Computed values

We ran PBEsol, at the ground state's structure on Sr₄Al₆O₁₂Te sodalite and found that its estimated EC − E_5d(Ce³⁺) is 0.17 eV. When La₃Si₆N₁₁ (P4bm) is calculated with r2SCAN+U, at the ground state's structure, the estimated EC − E_5d(Ce³⁺) is 0.55 eV. We ran PBEsol, at the ground state's structure on CaLuYO₄ (Pnma) and found that its estimated EC − E_5d(Ce³⁺) is 0.47 eV.